Calculated properties

SnBa<sub>2</sub> in Pnma, No. 62, substitutional indium on the tin site (InSn); r2SCAN with HSE06 band edges; transition level above valence band (+1/0) 0.03 eV; transition level below conduction band (+1/0) 0.33 eV; transition level above valence band (0/-1) 0.31 eV; transition level below conduction band (0/-1) 0.06 eV
bixbyite In2O3 in Ia-3, N on O's site next to interstitial H; r2SCAN meta-GGA (remark: N_O–H_i(+4) may not be converged); transition level above valence band (+4/+3) 0.16 eV
GeAs2-type silicon diphosphide, interstitial hydrogen (H<sub>i</sub>); r2SCAN+rVV10 with HSE06 band edges; transition level above valence band (+1/-1) 1.39 eV; transition level below conduction band (+1/-1) 0.49 eV
Nb<sub>4</sub>SnBa<sub>6</sub>O<sub>18</sub> in R-3m, No. 166, substitutional nitrogen on the oxygen site (NO), site multiplicity 18, Wyckoff letter h, frac. coords 0.16 0.84 0.69; DD-RSH-CAM (remark: further charges may be stable); transition level above valence band (+2/0) 2.37 eV; transition level below conduction band (+2/0) 3.48 eV; transition level above valence band (0/-1) 2.53 eV; transition level below conduction band (0/-1) 3.33 eV
SrMg2Bi2 in P-3m1, Li on Sr's site; r2SCAN+rVV10 with HSE06 band edges; transition level above valence band (0/-1) 0.02 eV; transition level below conduction band (0/-1) 1.10 eV
La4Zr3O12 in P1, Zr vacancy, site 1a at 0.84 0.7 0.46; r2SCAN with HSE06 band edges; transition level above valence band (+1/0) 1.48 eV; transition level below conduction band (+1/0) 4.00 eV; transition level above valence band (0/-1) 1.51 eV; transition level below conduction band (0/-1) 3.96 eV
chalcopyrite SnMgP<sub>2</sub>, interstitial phosphorus (P<sub>i</sub>); HSE06 hybrid DFT (remark: further charges may be stable); transition level above valence band (+3/+1) 0.25 eV; transition level below conduction band (+3/+1) 1.84 eV; transition level above valence band (+1/0) 0.88 eV; transition level below conduction band (+1/0) 1.22 eV; transition level above valence band (0/-1) 1.34 eV; transition level below conduction band (0/-1) 0.75 eV
BaSi<sub>7</sub>N<sub>10</sub> in Pc, No. 7, missing nitrogen atom (VN), Wyck. 2a, frac. coords. 0.22 0.16 0.34; DD-RSH-CAM (remark: further charges may be stable); transition level above valence band (-1/-2) 5.54 eV; transition level below conduction band (-1/-2) 0.77 eV; transition level above valence band (-2/-3) 5.56 eV; transition level below conduction band (-2/-3) 0.75 eV